First-principles data

formula  space group  theory  result
SnCuPd2  P4/mmm, #123  LDA  unit cell volume 58.56 Å³; number of formula units Z 1
ordered Ga0.6In0.2Al0.2N  R3m, #160  PBEsol  unit cell volume (hexagonal axes, 30 atoms) 294.3 Å³
zinc-blende ZnS  F-43m  PBEsol+D3(BJ)  cell volume 148.8 Å³; number of atoms in the cell 8; volume per atom 18.60 Å³
Hf3P  I-4, #82  r2SCAN  unit cell volume 607.0 Å³; number of atoms in the cell 32; volume per atom 18.97 Å³
B2Al2NP3  C2, #5  LDA  unit-cell volume 206.9 Å³; number of atoms in the cell 16; volume per atom 12.93 Å³
Cs2FI  P4/mbm, #127  BLYP  cell volume (Z = 2) 344.4 Å³; volume per atom 43.04 Å³
AlAu  P2_1/m, #11  PBE  cell volume (Z = 4) 140.4 Å³
MgNb6O16  P1  PBEsol  volume of the unit cell (23 atoms) 272.3 Å³